| compound | space group | theory | result |
|---|---|---|---|
| AuNiSn4 | P4/mmm | r2SCAN | unit-cell volume 136.0 Å³; number of formula units Z 1 |
| Rb$_{2}$GeBr$_{4}$ | I4/mmm | PBE0 | unit-cell volume 524.4 Å³; number of atoms in the cell 14 |
| La3YO6 | R-3 | r2SCAN | unit-cell volume (hexagonal axes) 1049 Å³; number of formula units Z 6 |
| HfVSb | I4/mmm | BEEF-vdW | unit-cell volume 233.4 Å³; number of atoms in the cell 12; volume per atom 19.45 Å³ |
| disodium sulfite | P-3 | PBE | unit-cell volume (Z = 2) 165.7 Å³ |
| yttrium monoantimonide | P6$_{3}$/mmc | r2SCAN | unit-cell volume 123.3 Å³; number of formula units Z 2 |
| weberite-type Ba$_{2}$U$_{2}$O$_{7}$ | - | r2SCAN+U | unit-cell volume 763.4 Å³; number of formula units Z 4 |
| ErHf$_{2}$Sn | Cmcm | r2SCAN | unit-cell volume 372.2 Å³; number of atoms in the cell 16 |